We ran DFT-r2SCAN on Sr2RhIr3Sn4 (space group P-4m2) and found that its mean Bader basin volume (Sr) is 18.5 Å³, its mean Bader basin volume (Rh) is 22.0 Å³, its mean Bader basin volume (Ir) is 27.2 Å³ and its mean Bader basin volume (Sn) is 20.5 Å³.

When K3Cr2HfSe6 (space group C2/m) is calculated with r2SCAN+rVV10, the mean Bader basin volume (K) is 20.6 Å³, the mean Bader basin volume (Cr) is 11.9 Å³, the mean Bader basin volume (Hf) is 13.4 Å³ and the mean Bader basin volume (Se) is 32.4 Å³.

When FrSrAs (space group P4/nmm) is calculated with r2SCAN+rVV10, the mean Bader basin volume (Fr) is 48.6 Å³, the mean Bader basin volume (Sr) is 22.1 Å³ and the mean Bader basin volume (As) is 53.0 Å³.

We ran r2SCAN+rVV10 on Ac3SnN (space group Pm-3m) and found that its mean Bader basin volume (Ac) is 28.7 Å³, its mean Bader basin volume (Sn) is 47.4 Å³ and its mean Bader basin volume (N) is 15.8 Å³.

We ran DFT-r2SCAN on CaFeOSe (space group Cmc2_1) and found that its mean Bader basin volume (Ca) is 13.2 Å³, its mean Bader basin volume (Fe) is 13.1 Å³, its mean Bader basin volume (O) is 14.9 Å³ and its mean Bader basin volume (Se) is 33.9 Å³.

We ran r2SCAN+rVV10 on Ag2SnTe2 (space group C2/c) and found that its mean Bader basin volume (Ag) is 20.9 Å³, its mean Bader basin volume (Sn) is 24.9 Å³ and its mean Bader basin volume (Te) is 37.9 Å³.

When ordered V2Sn0.5Ge0.5N (space group P-6m2) is calculated with DFT-r2SCAN, the mean Bader basin volume (V) is 9.7 Å³, the mean Bader basin volume (Sn) is 23.0 Å³, the mean Bader basin volume (Ge) is 19.9 Å³ and the mean Bader basin volume (N) is 10.5 Å³.

When Cu5Zn (space group P-62m) is calculated with DFT-r2SCAN, the mean Bader basin volume (Cu) is 11.8 Å³ and the mean Bader basin volume (Zn) is 11.6 Å³.